compound & symmetry & functional & result \\
\hline
cubic double perovskite strontium chromium rhenium oxide & - & SevenNet-l3i5 (machine-learned potential) & volume of the unit cell 498.6 Å³; number of atoms in the cell 40 \\
Co$_{3}$IrPt$_{8}$ & C2/m, monoclinic & DFT (PBEsol) & volume of the unit cell (24 atoms) 336.1 Å³ \\
Co$_{5}$Ni$_{3}$Mn$_{2}$ & Amm2, orthorhombic & DFT (PBEsol) & volume of the unit cell 204.6 Å³; number of atoms in the cell 20; volume per atom 10.23 Å³ \\
YTeH & P$\bar{6}$m2, hexagonal & r2SCAN meta-GGA & volume of the unit cell 58.83 Å³; number of atoms in the cell 3 \\
Ta$_{3}$VO$_{6}$ & P6$_{3}$/mcm, hexagonal & DFT (PBE) & volume of the unit cell 232.8 Å³; number of atoms in the cell 20 \\
Ru$_{3}$Fe$_{3}$S$_{8}$ & R$\bar{3}$m, rhombohedral & MACE-MPA-0 (machine-learned potential) & volume of the unit cell (hexagonal axes) 661.6 Å³; number of atoms in the cell 42; volume per atom 15.75 Å³ \\
Sn$_{2}$SeBrCl & P2/c, monoclinic & r2SCAN+rVV10 & volume of the unit cell 314.9 Å³; number of formula units Z 2 \\
GaTeCl & Pnnm, orthorhombic & r2SCAN+D4 & volume of the unit cell (12 atoms) 348.5 Å³ \\
NiWS$_{4}$ & P2/c, monoclinic & DFT (PBEsol) & volume of the unit cell 189.6 Å³; number of atoms in the cell 12 \\
Ni$_{2}$TiIn & Fm$\bar{3}$m, cubic & HSE06 hybrid DFT & volume of the unit cell 223.0 Å³; number of formula units Z 4; volume per atom 13.94 Å³ \\
Ir2Si & P63/mmc & SevenNet-0 (machine-learned potential) & volume of the unit cell (6 atoms) 83.60 Å³ \\
Mg$_{3}$Ag$_{2}$Ga$_{3}$ & Cmcm, orthorhombic & r2SCAN meta-GGA & volume of the unit cell 604.8 Å³; number of atoms in the cell 32 \\